Calculated properties

Calculations on C13H18O3 (No. 4) with r2SCAN+rVV10 shifted to the HSE06 gap yield a b-axis refractive index at 589 nm of 1.63, a n (λ = 589 nm, E at 26° to c) of 1.70 and a 589 nm refractive index along an indicatrix axis inclined at 33° to a of 1.77. Calculations on BiMgVO5 (No. 14) (absolute temperature 600 K) with r2SCAN yield a lattice heat conductivity of 1.7 W/(m·K), a lattice contribution to thermal conductivity in the isotopically pure limit of 1.7 W/(m·K), a κ_L at 100 nm grain size of 1.4 W/(m·K), a lattice thermal diffusivity of 0.63 mm²/s, a constant-volume heat capacity of 2.73 MJ/(m³ K) and a heat-capacity-weighted relative anharmonic linewidth (% of phonon frequency) of 6.4. With PBEsol, we obtain for SrCaMgPAs (Cmc21) (at 0.5 GPa) a lowest optical phonon frequency at Γ (imaginary shown as negative) of 80.68 cm⁻¹. With r2SCAN+rVV10, we obtain for Al2Te3 (No. 9) a valence-band hole effective mass at an angle of 8° to the reciprocal axis c* of 0.30 mₑ, a hole mass along the b-axis of 2.0 mₑ and a hole effective mass at 8° from the a axis of 3.8 mₑ. Calculations on HfZr2Zn (No. 123) with r2SCAN yield an absorptive part of the interband relative permittivity at 0.5 eV of 37, an absorptive part of the interband relative permittivity at 0.75 eV of 35, an absorptive part of the interband relative permittivity at 1 eV of 34, an absorptive part of the interband relative permittivity at 1.25 eV of 31, an absorptive part of the interband relative permittivity at 1.5 eV of 32 and an absorptive part of the interband relative permittivity at 2 eV of 23. With MACE-MPA-0 (a learned potential that was trained on PBE), at its own relaxed structure and not DFT's, we obtain for orthorhombic BaBr2 a formation energy from the elements of -2.22 eV per atom. In experiments on it, the formation enthalpy is -757.3 kJ/mol (298 K). With HSE06, we obtain for the random-alloy phase of Ni1.5Mn1.5V2O8 (No. 64) a calculated bandgap of 2.93 eV. Calculations on Cs2RbHg2F7 (No. 139) with r2SCAN yield a volume of 20.6 Å3/atom. With HSE06, we obtain for hole-type charge carriers in huntite-type DyAl3(BO3)4 (remark: The holes are so heavy that they may hop rather than move in bands, which the calculation assumes) a peak thermoelectric power factor per relaxation time at room temperature of 3.8 ×10¹⁰ W/(m K² s), a peak thermoelectric power factor per relaxation time at 600 K of 6.9 ×10¹⁰ W/(m K² s) and a peak thermoelectric power factor per relaxation time at 900 K of 11 ×10¹⁰ W/(m K² s). With r2SCAN+U, we obtain for GaMoO4 (I41md) an in-plane (ab) hole effective mass of 4.7 mₑ and a hole effective mass along the c axis of 13 mₑ. Calculations on LiCu2PS4 (No. 31) with a learned potential, harmonic, on a structure that the potential relaxed and DFT didn't yield a lowest zone-center optical phonon frequency (MLIP, imaginary shown as negative) of 61 cm⁻¹, a highest Γ-point phonon frequency without LO-TO splitting (machine-learning potential) of 561 cm⁻¹, a lowest phonon frequency at cell-doubling wavevectors from a machine-learning potential (negative if imaginary) of 54 cm⁻¹, a MLIP minimum phonon frequency ω_min (negative if imaginary, otherwise 0) of 0 cm⁻¹, a highest phonon frequency from a machine-learned interatomic potential of 588 cm⁻¹ and an average phonon frequency from a machine-learning interatomic potential of 258 cm⁻¹. With OFR2, we obtain for Mg incorporated on the Cu sublattice in L12 AuCu3 (No. 221) (16.7% Mg doping) a D(E) averaged from about 0.4 eV below to about 0.4 eV above E_F of 0.302 states/eV per atom. Calculations on face-centered tetragonal In with BEEF-vdW (remark: in the listed cell's axes, as a mean over any domains of the calculated Fm-3m structure) yield an elastic modulus C11 of 36.3 GPa, an elastic modulus C12 of 23.9 GPa, an elastic modulus C13 of 29.2 GPa, an elastic modulus C33 of 31.0 GPa, an elastic modulus C44 of 6.2 GPa and an elastic modulus C66 of 0.9 GPa. When it is measured, the C11 is 44.5 GPa (single crystal, 293 K), the C12 is 39.5 GPa (single crystal, 293 K), the C13 is 40.5 GPa (single crystal, 293 K), the C33 is 44.4 GPa (single crystal, 293 K), the C44 is 6.55 GPa (single crystal, 293 K) and the C66 is 12.2 GPa (tetragonal, single crystal, 300 K, adiabatic). Calculations on SrCu2In2 (No. 12) with r2SCAN yield an elastic constant C44 of 37.3 GPa, an elastic constant C55 of 24.6 GPa, an elastic constant C66 of 16.4 GPa, an elastic constant C15 of -5.6 GPa, an elastic constant C25 of 3.8 GPa and an elastic constant C35 of -14.6 GPa. With HSE06, we obtain for a BaPdGe(001) slab (No. 198) (film thickness 13.5 Å) a calculated bandgap of 0.00 eV. Calculations on NaAuS (P63/mmc) with PET-MAD-S 1.6 (machine-learned potential) yield a lowest optical phonon frequency at Γ (imaginary shown as negative) of 31.89 cm⁻¹. Calculations on LaMgMnSi2 (No. 119) with r2SCAN yield an avg. Bader charge (La) of 1.42 e, an avg. Bader charge (Mg) of 1.55 e, an avg. Bader charge (Mn) of 0.24 e and an avg. Bader charge (Si) of -1.61 e. Calculations on CdAlSbSe (No. 160) with PBEsol+D3(BJ) yield a CBM effective mass of 0.09 mₑ. With r2SCAN, we obtain for Y3Cu2Zn4 (No. 12) an electron occupation of the 4d subshell per yttrium atom of 2.5, an occupied Y 4d band center relative to the Fermi level of -1.98 eV, an electron occupation of the 3d subshell per copper atom of 9.7, an occupied Cu 3d band center relative to the Fermi level of -3.10 eV, an electron occupation of the 3d subshell per zinc atom of 9.9 and an occupied Zn 3d band center relative to the Fermi level of -7.26 eV. With r2SCAN, we obtain for VCo (Fd-3m) a magnetic moment of 0.88 Bohr magnetons per atom. Calculations on Al2SiGeO6 (P31m) with HSE06 yield a Debye temperature Θ_D from the average sound velocity of 714.9 K. Calculations on Y4Zr3O12 (P-1) with r2SCAN + spin-orbit coupling yield a valence-band spin splitting of 0.00 meV, a VB spin-splitting coefficient α of 0.00 eV Å, a spin-orbit-induced spin splitting in the conduction band of 0.00 meV and a spin-splitting strength α in the conduction band of 0.00 eV Å. Calculations on electrons as charge carriers in TlF3 (No. 62) with HSE06 + spin-orbit coupling yield a Seebeck coefficient S at T = 600 K and doping concentration 1e+18 cm⁻³ of -442 uV/K, a Seebeck coefficient S at T = 600 K and doping concentration 1e+19 cm⁻³ of -249 uV/K and a Seebeck coefficient S at T = 600 K and doping concentration 1e+20 cm⁻³ of -90 uV/K. Calculations on LiAm2O3 (No. 71) with r2SCAN yield an unsigned on-site spin magnetic moment (Am, w/ SOC) of 5.55 μB and a total spin magnetic moment with spin-orbit coupling of 12.68 μB per formula unit. With r2SCAN shifted to the HSE06 gap, we obtain for FeAsTe (P21/c) a static refractive index n(0) of 4.17, an ε_inf of 17.4, a refractive index n (λ = 589 nm) of 5.06, an optical anisotropy Δn in the long-wavelength limit of 0.246, a birefringence at 589 nm of 0.284 and a direct-transition absorption onset at α = 1 × 10⁴ cm⁻¹ of 1.71 eV. Calculations on Ho2InGe2 (No. 127) with r2SCAN yield an absorption cross section per unit volume of a small sphere in water from 400 to 700 nm of 12 μm²/μm³ and an absorption cross section per unit volume of a small sphere in water from 700 to 1350 nm of 4.5 μm²/μm³. With r2SCAN, we obtain for V5FeSi2 (No. 115) a bulk resistivity times mean free path along the axis where the product is largest of 29.1 ×10⁻¹⁶ Ω m². With r2SCAN shifted to the HSE06 gap, we obtain for SrNd2Al2O7 (I4/mmm) (remark: 4f levels left out) a direct-transition absorption onset at α = 1 × 10⁴ cm⁻¹ of 6.11 eV, a calculated onset energy in excess of the band gap E_g of 1.38 eV, a direct-transition absorption onset at α = 10 × 10⁴ cm⁻¹ of 6.80 eV, a direct contribution to the absorption coefficient at 589 nm of 0.00 per μm and an ideal PCE at 0.5 μm absorber thickness (direct transitions only) of 0.0 %. With PBEsol, we obtain for Mg6AgGa2 (P-62m) a lowest optical phonon frequency at Γ (imaginary shown as negative) of 57.30 cm⁻¹. With r2SCAN+rVV10 with HSE06 band edges, we obtain for Pn-3m SiC2N4(110) on P42/mnm SnO2(110) an E_v(SiC2N4) - E_v(SnO2) of 1.66 eV and an E_c(SiC2N4) - E_c(SnO2) of 4.37 eV. Calculations on Pb5C4Ge (No. 8) with r2SCAN yield a lowest optical phonon frequency at Γ (imaginary shown as negative) of 41.25 cm⁻¹. With HSE06, we obtain for O on N's site next to Si on Ga's site in wurtzite GaN (P63mc) a binding energy E_b ((O_N-Si_Ga)•• formed from O_N• + Si_Ga•, isolated defects minus complex) of -0.76 eV and a binding energy E_b ((O_N-Si_Ga)× formed from O_N• + Si_Ga• + 2 e⁻, isolated defects minus complex) of -0.68 eV.